{"compound": "Au₂In₂SnSb", "space_group": "R3m, No. 160", "method": "MACE-MPA-0 (machine-learned potential)", "ΔHf [eV per atom]": -0.16}
{"compound": "Sr₂Cu₃AgGa₄", "space_group": "P4̄m2, No. 115", "method": "r²SCAN", "principal EFG component Vzz at the Sr site [×10²¹ V/m²]": 1.38, "Sr quadrupolar asymmetry parameter ηQ": 0.12, "absolute value of the nuclear quadrupole coupling constant of strontium [MHz]": 10.2, "highest ν_NQR(Sr) [MHz]": 1.70, "principal EFG component Vzz at the Ag site [×10²¹ V/m²]": 2.43, "Ag quadrupolar asymmetry parameter ηQ": 0.00}
{"compound": "AmAsO₄", "space_group": "I4₁/a, No. 88", "system": "temperature: 300 K", "method": "r²SCAN", "a-axis lattice thermal conductivity of a single 100 nm grain [W/m·K]": 4.4, "lattice thermal conductivity κL of an individual 100 nm crystallite along the b axis [W/m·K]": 4.4, "κL ∥ c (within one 100 nm grain) [W/m·K]": 3.4}
{"compound": "ordered Ba₀.₅Sr₀.₅Ge", "space_group": "Pmc2₁, No. 26", "method": "r²SCAN", "unscreened plasma frequency [eV]": 1.84, "vF,rms [×10⁵ m/s]": 4.14, "electrical resistivity times electron MFP [×10⁻¹⁶ Ω m²]": 62.9, "minimum unscreened plasma frequency [eV]": 1.35, "max. plasma freq. [eV]": 2.32, "product of resistivity and electron mean free path along the most favourable axis [×10⁻¹⁶ Ω m²]": 43.0}